## Cd (hexagonal)
Lab-measured results
Sommerfeld coefficient: 0.69 mJ/(mol K²)

## PuRhGa5 (P4/mmm, HoCoGa5 type)
Lab-measured results
Sommerfeld coefficient: 70 mJ/(mol K²)

## CrAs (Pnma, polycrystal, MnP type)
Lab-measured results
Sommerfeld coefficient: 9.1 mJ/(mol K²)

## V3.05Si
Lab-measured results
Sommerfeld coefficient: 39 mJ/(mol K²)

## NpRh3
Lab-measured results
Sommerfeld coefficient: 84.8 mJ/(mol K²)

## Mn (I-43m, α)
Lab-measured results
Sommerfeld coefficient: 12.7 mJ/(mol K²)

## Ta
Lab-measured results
Sommerfeld coefficient: 5.44 mJ/(mol K²)

## Nb
Lab-measured results
Sommerfeld coefficient: 7.7 mJ/(mol K²)

## Th (Fm-3m, fcc)
Lab-measured results
Sommerfeld coefficient: 4.69 mJ/(mol K²)

## Ti0.6321Nb0.3639Mn0.0040 (Im-3m, bcc, beta-annealed and quenched)
Lab-measured results
Sommerfeld coefficient: 10.34 mJ/(mol K²)

## Li0.61CoO2 (fit including Schottky anomaly term)
Lab-measured results
Sommerfeld coefficient: 16.6 mJ/(mol K²)

## Nb0.4Zr0.4B2 (P6/mmm, polycrystal, AlB2 type, arc-melted, not annealed)
Lab-measured results
Sommerfeld coefficient: 1.999 mJ/(mol K²)

## URu2Si2 (I4/mmm, ThCr2Si2 type)
Lab-measured results
Sommerfeld coefficient: 180 mJ/(mol K²)

## CeCo12B6
Lab-measured results
Sommerfeld coefficient: 115 mJ/(mol K²)

## Pd17Se15 (polycrystal)
Lab-measured results
Sommerfeld coefficient: 22.02 mJ/(mol K²)

## Mo2BC (complex orthorhombic, nominal composition)
Lab-measured results
Sommerfeld coefficient: 8.48 mJ/(mol K²)